Simulation summary

r2SCAN+rVV10 predicts that tetragonal Y$_{4}$MgTe$_{5}$ (I4/m, #87) has a wavelength of the reflectance dip of 520 nm and a reflectivity at the dip of 11 %.

r2SCAN meta-GGA gives hexagonal La$_{3}$Rh$_{2}$Ga$_{3}$ (P-62m, #189) a wavelength of the reflectance dip of 460 nm and a reflectivity at the dip of 47 %.

r2SCAN meta-GGA predicts that tetragonal CeSi$_{2}$ (I4$_{1}$/amd, #141) has a wavelength of the reflectance dip of 510 nm and a reflectivity at the dip of 51 %.

r2SCAN meta-GGA predicts that monoclinic SrZnSn$_{2}$ (P2$_{1}$/m, #11) has a wavelength of the reflectance dip of 580 nm and a reflectivity at the dip of 47 %.